First-principles data

Valence-band holes in monoclinic SrB2S4 in P21/c, #14 was studied in HSE06 with spin–orbit coupling, where its 300 K Seebeck coefficient when doped to 1e+18 carriers per cubic centimeter equals 643 μV K⁻¹, its 300 K Seebeck coefficient when doped to 1e+19 carriers per cubic centimeter equals 446 μV K⁻¹, its 300 K Seebeck coefficient when doped to 1e+20 carriers per cubic centimeter equals 255 μV K⁻¹ and its 300 K Seebeck coefficient when doped to 1e+21 carriers per cubic centimeter equals 72 μV K⁻¹.
Within r2SCAN+rVV10, YAuBi2 in I4/mmm is found to have an ε″ (interband, 3 eV) of 13 and an ε″ (interband, 5 eV) of 6.4.
trigonal strontium tin phosphide SrSn2P2 in P-3m1, #164 was studied in r2SCAN+rVV10, where its volume-specific absorption cross-section σ_abs/V of a small sphere in H₂O (400–700 nm) equals 4.7 μm²/μm³ and its volume-specific absorption cross-section σ_abs/V of a small sphere in H₂O (700–1350 nm) equals 0.90 μm²/μm³.
Within r2SCAN meta-GGA, keatite (SiO2) is found to have a self-trapped hole level depth of 2.20 eV and an E_ST(h⁺) of 0.775 eV.
monoclinic Bi3SbS3Te3 in Pm, #6 was studied in TASK, where its conduction-band effective mass equals 0.25 m0.
Within r2SCAN+rVV10, Rb4CePa3S12 in Im-3m is found to have an ε″ (interband, 0.5 eV) of 0.17, an ε″ (interband, 0.75 eV) of 0.06, an ε″ (interband, 1 eV) of 0.20, an ε″ (interband, 1.25 eV) of 1.5, an ε″ (interband, 1.5 eV) of 2.4 and an ε″ (interband, 2 eV) of 3.2.
Within r2SCAN+rVV10, monoclinic BiLa3AsO in P21/m, #11 is found to have a Fermi-level density of states g(E_F) in the presence of SOC of 0.41 per eV per atom.
Within r2SCAN meta-GGA, monoclinic intermetallic MgZnAl3 in P21/m, #11 is found to have a Drude plasma energy ħΩ_p of 7.12 eV, a Fermi-surface rms average of v_F of 9.80 ×10⁵ m/s, a ρ_0 × λ of 10.2 ×10⁻¹⁶ Ω m², an ω_p,min of 6.53 eV, a ħω_p (max) of 7.46 eV and a product of bulk resistivity and mean free path (ρ_0λ) along the optimal axis of 9.34 ×10⁻¹⁶ Ω m².
cubic cesium protactinium neptunium selenide Cs2PaNpSe6 in Fm-3m, #225 was studied in r2SCAN+rVV10, where its absolute local spin moment on Np including SOC equals 2.73 μ_B.
Within HSE06 hybrid DFT, a titanium-site vacancy in cubic TiSrO3 (remark: The perfect crystal gains by a distortion that a defect or a carrier set off in another calculation, so it is probably unstable at 0 K, and these numbers are for the undistorted form) is found to have a trap level E_t − E_v (2+/+) of 0.99 eV, a trap depth E_c − E_t (2+/+) of 2.35 eV, a trap level E_t − E_v (+/0) of 1.03 eV, a trap depth E_c − E_t (+/0) of 2.31 eV, a trap level E_t − E_v (0/4-) of 1.16 eV and a trap depth E_c − E_t (0/4-) of 2.17 eV.
Within r2SCAN meta-GGA, tetragonal silver gold fluoride AgAuF4 in I4/mcm, #140 is found to have an electronic dielectric constant of 4.06, an ionic part of the relative permittivity of 1.94, an index of refraction (n) of 2.02, a birefringence of 0.242, a normal-incidence reflectance below the band gap of 0.113 and an electronic polarisability of 10.6 Å³ per formula unit.
orthorhombic intermetallic MoPd4Cu in Pmmm, #47 was studied in r2SCAN meta-GGA, where its width of the hyperbolic region equals 0.00 eV and its mean ε2 over 800–2500 nm (interband only, no Drude term) equals 54.
Within HSE06 hybrid DFT, RbTlPaCl6 in P-31c is found to have a calculated minimum vertical gap between the valence and conduction bands of 3.34 eV.
Within r2SCAN meta-GGA, orthorhombic Cu3SiS4 in Pmn21, #31 is found to have a K_0 of 89 GPa.
Within r2SCAN meta-GGA, Ca6SeS5 in C2/m is found to have a root-mean-square displacement of calcium atoms along a at 298 K of 0.090 Å, a u_rms(Ca) along b at 298 K of 0.090 Å, a Ca c-axis RMS displacement at 298 K of 0.090 Å, a root-mean-square displacement of selenium atoms along a at 298 K of 0.085 Å, a u_rms(Se) along b at 298 K of 0.085 Å and a Se c-axis RMS displacement at 298 K of 0.085 Å.
V4Si2C in Pbam was studied in r2SCAN meta-GGA, where its L* equals 79, its CIELAB a* equals 0.00, its CIELAB b* equals 4 and its C* equals 4.